Computed values

| Compound | Space group | Functional | Result |
|---|---|---|---|
| Rb$_2$ZnSe$_2$ | Ibam, No. 72 | MACE-MPA-0+D3(BJ) (machine-learned potential) | unit-cell volume (Z = 4) 626.3 Å³ |
| germanium difluoride | Pnma, No. 62 | r2SCAN+rVV10 | volume of the unit cell 179.8 Å³; number of formula units Z 4 |
| CsNO3 | P31 | r2SCAN | cell volume (45 atoms) 790.2 Å³ |
| Ni$_6$PbSb | P4/mmm, No. 123 | MACE-MPA-0 (machine-learned potential) | volume of the unit cell (8 atoms) 106.5 Å³ |
| Sc$_3$BiO$_6$ | R3, No. 146 | PBE | cell volume V (hexagonal axes, Z = 3) 387.6 Å³; volume per atom 12.92 Å³ |
| Y$_4$Ir$_3$TaO$_{14}$ | R-3m, No. 166 | r2SCAN | conventional cell volume (hexagonal axes) 796.6 Å³; number of atoms in the cell 66 |
| Hf$_4$GaC$_2$ | Cmcm, No. 63 | r2SCAN | unit-cell volume 440.2 Å³; number of formula units Z 4 |
| CsTbS$_2$ | R-3m, No. 166 | SevenNet-l3i5 (machine-learned potential) | volume of the conventional unit cell (hexagonal axes) 356.6 Å³; number of atoms in the cell 12 |